Simulation summary

Rb3Np2ZrSe6 [C2/m]
functional: r²SCAN+rVV10
magnetisation: 0.29 T
spin polarisation at Fermi level: 100 %

Rb2Fe2US4 [C2/m]
functional: DFT (r2SCAN)
magnetisation: 0.22 T
spin polarisation at Fermi level: -100 %

Sc12Ni5Sb [Immm]
functional: DFT (r2SCAN)
magnetisation: 0.045 T
spin polarisation at Fermi level: 11 %

Mo2O2(PO4)(P2O7) [P21/c]
functional: r²SCAN+U
magnetisation: 0.041 T

MnRh3Zn4 [P4/mmm]
functional: DFT (r2SCAN)
magnetisation: 0.43 T
spin polarisation at Fermi level: 1 %

yttrium chromate(V) [I41/amd]
functional: DFT (r2SCAN)
magnetisation: 0.15 T
spin polarisation at Fermi level: 100 %

Fe2Co3Ga [P-3m1]
functional: DFT (r2SCAN)
magnetisation: 1.70 T
spin polarisation at Fermi level: 68 %

Nb2S3 [C2/m]
functional: DFT (r2SCAN)
magnetisation: 0.012 T
spin polarisation at Fermi level: 1 %

Ag3(AsO4)2 [P-1]
functional: DFT (r2SCAN)
magnetisation: 0.064 T
spin polarisation at Fermi level: -98 %

Sr8NiRh2 [P-1]
functional: DFT (r2SCAN)
magnetisation: 0.014 T
spin polarisation at Fermi level: 9 %

LaMnSbO [P4/nmm]
functional: DFT (r2SCAN)
magnetisation: 0.00 T